Simulation summary

La4RhAg3 [Pmm2] by HSE06 hybrid DFT → cell volume 223.4 Å³, number of formula units Z 1
La2SbSe [R-3m] by r2SCAN meta-GGA → cell volume (hexagonal axes, 12 atoms) 381.5 Å³
Li3CuF6 [R3] by r2SCAN meta-GGA → cell volume (hexagonal axes, Z = 3) 283.0 Å³, volume per atom 9.434 Å³
ReSSe [P-6m2] by PBE+D3(BJ) → cell volume 106.9 Å³, number of atoms in the cell 6, volume per atom 17.81 Å³
BaAgGaSn2 [I-4m2] by DFT (PBEsol) → cell volume 263.3 Å³, number of formula units Z 2
Hf2N (dihafnium nitride) [P-3m1] by SevenNet-0 (machine-learned potential) → cell volume (Z = 1) 46.31 Å³
AuCu3-type NpPd3 by r2SCAN meta-GGA → cell volume 70.24 Å³, number of atoms in the cell 4, volume per atom 17.56 Å³
NbWCN [P3m1] by r2SCAN meta-GGA → cell volume (4 atoms) 42.78 Å³
ZrTi4Ni2 [Cmmm] by r2SCAN meta-GGA → cell volume (14 atoms) 228.5 Å³, volume per atom 16.32 Å³
Al2BiSe [R-3m] by DFT (PBEsol) → cell volume (hexagonal axes) 269.6 Å³, number of formula units Z 3, volume per atom 22.47 Å³
α-quartz silica by TPSS → cell volume (9 atoms) 123.3 Å³, volume per atom 13.70 Å³
Mn3Ir3Ge2B [P-6] by r2SCAN meta-GGA → cell volume (Z = 1) 125.5 Å³, volume per atom 13.94 Å³
Ni2AsSe [P-6m2] by r2SCAN meta-GGA → cell volume 58.76 Å³, number of atoms in the cell 4
ordered Cd0.4Hg0.4Zn0.2Te [R3m] by SevenNet-0 (machine-learned potential) → cell volume (hexagonal axes, 30 atoms) 1055 Å³
Cs2ThF6 [Fm-3m] by r2SCAN+rVV10 → cell volume 815.8 Å³, number of atoms in the cell 36
Ta2O5 (tantalum pentoxide) [Pmmn] by PET-OMAD-S (machine-learned potential) (remark: doubtful) → cell volume 192.8 Å³, number of atoms in the cell 14, volume per atom 13.77 Å³
Ti5TaAl2C4 [P3m1] by PET-OMat-S (machine-learned potential) → cell volume 154.7 Å³, number of formula units Z 1
NbZr4Zn3 [P4/mmm] by DFT (PBEsol) → cell volume 146.9 Å³, number of atoms in the cell 8
BaRhBiSb [P4/nmm] by r2SCAN+rVV10 → cell volume 237.8 Å³, number of atoms in the cell 8
LuYCl6 [Amm2] by r2SCAN0 → cell volume 392.6 Å³, number of formula units Z 2, volume per atom 24.54 Å³
MoSSe [P-3m1] by DFT-LDA → cell volume (Z = 2) 109.4 Å³
GeSi5 [I-4m2] by DFT (PBEsol) → cell volume 246.6 Å³, number of formula units Z 2
Co4Nb2O9 [P-3c1] by PBE+U → cell volume 336.3 Å³, number of atoms in the cell 30
Ni7Ir [Fm-3m] by DFT (PBEsol) → cell volume 350.1 Å³, number of formula units Z 4
MoNiAg2Al6 [Amm2] by DFT (PBEsol) → cell volume (Z = 2) 296.7 Å³
B1 lanthanum nitride by r2SCAN meta-GGA → cell volume 149.3 Å³, number of formula units Z 4
TlVO3 (thallium metavanadate) [Pbcm] by DFT (PBEsol) → cell volume 326.2 Å³, number of formula units Z 4
LaNi4Zn2 [I4/mmm] by r2SCAN+rVV10 → cell volume 195.3 Å³, number of formula units Z 2
ZrTiSe4 [P-4m2] by DFT (PBE) → cell volume 137.7 Å³, number of formula units Z 1, volume per atom 22.95 Å³
Hg3Zn2Se2Te3 [Imm2] by r2SCAN meta-GGA → cell volume 600.2 Å³, number of formula units Z 2, volume per atom 30.01 Å³
TaNb2N3 [P-6m2] by r2SCAN meta-GGA → cell volume 64.99 Å³, number of atoms in the cell 6
C4H4N8 [P21/c] by rVV10 → cell volume (32 atoms) 324.7 Å³